Computed values

Q: What does r²SCAN+U give for the iron aluminum chromium oxide FeAlCrO4 (C2/c, No. 15)?
A: The E above hull is 0.0 meV atom⁻¹ and the D_calc is 4.67 g/cm3.

Task: estimate the r²SCAN result for La6MnSn2S14 (P3) (at 600 K).
Answer: cutoff frequency for 50% of the phonon heat transport in 100 nm grains 35 cm-1 and cutoff frequency for 90% of the phonon heat transport in 100 nm grains 70 cm-1

Task: estimate the r²SCAN result for the magnesium platinum zinc silicide MgPt2Zn3Si2 (P3m1, No. 156).
Answer: average Bader volume of Mg 5.5 Å^3, average Bader volume of Pt 24.2 Å^3, average Bader volume of Zn 13.2 Å^3 and average Bader volume of Si 14.8 Å^3

Task: estimate the r²SCAN result for La2RuZn3 (R-3m).
Answer: formation energy -0.30 eV/atom

Task: estimate the PET-MAD-S 1.6+D3(BJ) (machine-learned potential) result for ZnAsS3 (C2/m, No. 12) ((001) plane strained biaxially by +1%).
Answer: lowest ω_opt(Γ) (< 0 if imaginary) 51.60 cm-1

Task: estimate the r²SCAN+rVV10 result for the potassium thulium chloride KTmCl4 (C2/c, No. 15).
Answer: average Bader volume of K 22.4 Å^3, average Bader volume of Tm 13.8 Å^3 and average Bader volume of Cl 34.9 Å^3

Q: What does PET-MAD-S 1.6 (machine-learned potential) give for MgCd3S2Se2 (R3m)?
A: The volume per atom is 20.9 Å3/atom.

Q: What does HSE give for Rb5O2F (Cmcm)?
A: The computed VBM–CBM gap is 1.40 eV.

Q: What does r²SCAN give for the La-Ni-In compound La4NiIn12 (Im-3m, No. 229)?
A: The volume per atom is 25.6 Å3/atom.

Q: What does r²SCAN+rVV10 give for the hafnium zirconium oxide Hf2ZrO (Cc, No. 9)?
A: The formation energy is -1.52 eV/atom.

Task: estimate the r²SCAN+rVV10 result for the sodium europium selenide NaEu2Se3 (Immm, No. 71).
Answer: bulk resistivity times mean free path along the axis where the product is largest 81.1 ×10⁻¹⁶ Ω m² and transport spin polarization 100 %

Q: What does HSE give for AgAcOS (P4/nmm, No. 129)?
A: The computed VBM–CBM gap is 2.19 eV.